DFT results

| crystal | space group | method | yttrium electric field gradient (V_zz) [×10²¹ V/m²] | EFG asymmetry parameter η at the Y site | magnesium electric field gradient (V_zz) [×10²¹ V/m²] | EFG asymmetry parameter η at the Mg site | magnitude of e²qQ/h at the Mg site [MHz] | highest nuclear quadrupole resonance frequency of magnesium [MHz] |
|---|---|---|---|---|---|---|---|---|
| hexagonal GaCuPtMg3Y3 | P-6, hexagonal | r²SCAN | 4.86 | 0.06 | -0.17 | 0.95 | 0.839 | 0.224 |